Simulation summary

Crystal  Space group  Case  Method  Remark  Result  experiment
IrPd  P4/mmm, #123  -  N12  -  B$_0$ 268 GPa  -
Ba$_2$AmWO$_6$  C2/m, #12  -  r2SCAN+U  -  max. atomic-sphere spin moment m$_s$ 5.32 μ_B  -
V$_6$WCr$_2$  P$\bar{1}$, #2  -  DFT (r2SCAN)  -  volume dependence of the magnetic moment, ∂ln m/∂ln V 8.28; bulk modulus 147 GPa  -
CaLaRu2Sn2  P4mm  -  DFT (r2SCAN)  -  electronic density of states near the Fermi level (within about 0.2 eV) 0.571 states/eV per atom; Drude ħω_p (rms average over x, y and z) 2.395 eV; Drude plasma frequency for light polarized in the basal plane 2.571 eV; intraband plasma energy for polarisation parallel to the c axis 1.999 eV; mean ρ$_0$ × λ over crystal directions 26.62 10⁻¹⁶ Ω m²; ab-plane ρ × λ 23.52 10⁻¹⁶ Ω m²  -
W$_3$Zn  Pm$\bar{3}$n, #223  same cell size and shape as Nb$_3$Zn  DFT (PBEsol)  -  λ$_e$-ph 0.643; electron mean free path at 300 K 2.954 nm  -
bilayer with MoSSe on top of In2Se3-oct  -  -  r2SCAN+rVV10 with HSE06 band edges  this method failed a lab check: barrier for holes  valence band offset of In$_2$Se$_3$-oct with respect to MoSSe -1.09 eV  -
Rh$_7$PtGa$_4$  P$\bar{1}$, #2  -  DFT (r2SCAN)  -  heat of formation -0.4 eV/atom  -
MgRh$_2$In  P4/mmm, #123  -  DFT (r2SCAN)  -  ħω_p (intraband, unscreened) 5.48 eV; lowest bulk plasmon energy 16.44 eV; Q$_{LSP}$ (−ε′/ε″) at 633 nm 0.09; percentage of solar radiation absorbed by an opaque slab 41 %; visible light transmission (VLT) through a 10 nm film 26 %; hyperbolic bandwidth 0.00 eV  -
Ta3CuAl2C  Fd-3m  -  DFT (r2SCAN)  -  zz component of the C electric-field-gradient tensor in its principal axis system -0.52 ×10²¹ V/m²; η$_Q$(C) 0.00  -
sodium cobalt oxide (NaCo2O4)  #11  -  r2SCAN+U+rVV10  -  maximum local moment m$_{max}$ 1.04 μ_B; spontaneous magnetization 0.00 T; energy of the lowest non-ferromagnetic order relative to the ferromagnetic state -18 meV per magnetic atom  Na0.5CoO2 (alloy, Pmmn): ordered moment = 0.34 μB (for Co, Co1 site (larger moment), low temperature, neutron diffraction)
Sc$_4$Cu$_3$Al  P4/mmm, #123  -  DFT (r2SCAN)  -  heat of formation -0.3 eV/atom  -
V3GeC  Cmcm  -  DFT (r2SCAN)  -  electronic density of states near the Fermi level (within about 0.2 eV) 0.588 states/eV per atom  -
Ti$_3$Zn  Pmmn, #59  -  DFT (r2SCAN)  -  zz component of the Zn electric-field-gradient tensor in its principal axis system 1.06 ×10²¹ V/m²; η$_Q$(Zn) 0.74; size of the Zn NMR quadrupolar coupling C$_Q$ 3.13 MHz; highest-frequency Zn NQR line 0.863 MHz  -
Li$_2$ZnF$_4$  Imma, #74  (101) slab  DFT (r2SCAN)  -  E$_{vac}$ − E$_{VBM}$ 6.7 eV  -
Sc2MgInN  P4/mmm  -  DFT (r2SCAN)  -  imaginary dielectric function ε$_2$ (interband only) at 0.5 eV 34; imaginary dielectric function ε$_2$ (interband only) at 0.75 eV 21; imaginary dielectric function ε$_2$ (interband only) at 1 eV 16; imaginary dielectric function ε$_2$ (interband only) at 1.25 eV 17; imaginary dielectric function ε$_2$ (interband only) at 1.5 eV 16; imaginary dielectric function ε$_2$ (interband only) at 2 eV 15  -
FeCoSn  P3m1, #156  -  DFT (PBEsol)  -  mass density 9.581 g/cc; avg. NN distance r$_{NN}$ 2.543 Å; unit-cell parameter a 4.216 Å; lattice parameter c 5.258 Å; ⟨d⟩ from the Sn site to its 14 NNs 2.786 Å  -
CaSnTeO$_6$  P$\bar{3}$1c, #163  valence-band holes  HSE06 + SOC  The holes are so heavy that they may hop rather than move in bands, which the calculation assumes  absolute Seebeck coefficient S(T = 300 K) at doping level N = 1e+18 cm⁻³ 738 μV/K; absolute Seebeck coefficient S(T = 300 K) at doping level N = 1e+19 cm⁻³ 540 μV/K; absolute Seebeck coefficient S(T = 300 K) at doping level N = 1e+20 cm⁻³ 342 μV/K; absolute Seebeck coefficient S(T = 300 K) at doping level N = 1e+21 cm⁻³ 154 μV/K  -
scandium oxyiodide  C2/m, #12  -  r2SCAN+rVV10  -  E$_{exfol}$ 13.9 meV/Å^2; E$_{exfoliation}$ 32 meV per atom; single-layer ionization energy (IE) 6.02 eV  -
Ta$_2$Nb$_4$C$_3$P$_3$  C2/c, #15  -  DFT (r2SCAN)  -  tantalum 5d occupation number per atom 3.9; niobium 4d occupation number per atom 4.1; occupied Nb 4d band center relative to the Fermi level -4.00 eV; carbon 2p occupation number per atom 3.2; occupied C 2p band center relative to the Fermi level -4.97 eV; phosphorus 3p occupation number per atom 3.6  -
ScIr$_2$Ga$_2$  P4/mbm, #127  -  DFT (r2SCAN)  -  heat of formation -0.7 eV/atom  -
Zr$_4$CB$_3$  P2/m, #10  -  DFT (PBEsol)  -  calculated electronic band gap 0.0 eV  -
LiOH·H$_2$O  C2/m, #12  -  r2SCAN+rVV10  -  mass density 1.59 g/cc; energy relative to competing phases -20 meV per atom; E$_{coh}$ per atom 3.78 eV/atom  density = 1.51 g/cm³ (monoclinic)
V5Co2  I4/mmm  -  DFT (r2SCAN)  -  volume 12 Å³/atom  -
TaZnAl2  P4/mmm  -  DFT (r2SCAN)  -  heat of formation -0.2 eV/atom  -
Ga$_2$CrS$_4$  P$\bar{1}$, #2  300 K  r2SCAN+rVV10  -  100 × F$_{cubic}$/F$_{harmonic}$ at classical thermal displacements 20; four-phonon share of heat-carrying phonon scattering in per cent 7; off-diagonal contribution to lattice thermal conductivity in percent 1  -
C9H8ClN9O6  P-1  -  r2SCAN+rVV10  -  ⟨V$_{Bader}$⟩(C) 8.8 Å^3; ⟨V$_{Bader}$⟩(H) 3.8 Å^3; ⟨V$_{Bader}$⟩(O) 15.4 Å^3; ⟨V$_{Bader}$⟩(N) 11.0 Å^3; ⟨V$_{Bader}$⟩(Cl) 34.7 Å^3  -
MnPd4Au4  I4/mmm  -  DFT (r2SCAN)  -  Mn 3d contribution to N(E$_F$) in states per eV per Mn atom 0.13; Pd 4d contribution to N(E$_F$) in states per eV per Pd atom 0.34; Au 5d contribution to N(E$_F$) in states per eV per Au atom 0.095  -
HoZnPO  R$\bar{3}$m, #166  -  DFT (r2SCAN)  -  energy separation to the next conduction band 0.56 eV; effective mass (holes) 0.48 m₀; m*$_{DOS}$,h 1.3 m₀; effective density of states in the valence band at 300 K 3.7e+19 per cm³  -
Pt$_2$PbSn  Fdd2, #43  -  optB88-vdW  -  electronic density of states near the Fermi level (within about 0.4 eV) 0.428 states/eV per atom  -
chalcopyrite MgSnP$_2$  -  Li$_\text{Mg}$  r2SCAN with HSE06 band edges  -  number of singly occupied orbitals in the 0 charge state 1; number of singly occupied orbitals in the -1 charge state 0.00  -
BaZnPF  P4/nmm, #129  -  r2SCAN with HSE06 band edges  -  n-type doping limit (E$_{CBM}$ − E$_F$) -0.32 eV  -
Sc$_2$ZrGa$_4$  Immm, #71  -  DFT (r2SCAN)  -  plasma frequency 2.92 eV; root mean square (RMS) electron velocity on the Fermi surface 3.51 ×10⁵ m/s; electrical resistivity times electron MFP 21.4 ×10⁻¹⁶ Ω m²; plasma frequency along the direction where it is lowest 1.87 eV; maximum plasma frequency 3.62 eV; product of bulk resistivity and mean free path (ρ$_{0λ}$) along the optimal axis 14.1 ×10⁻¹⁶ Ω m²  -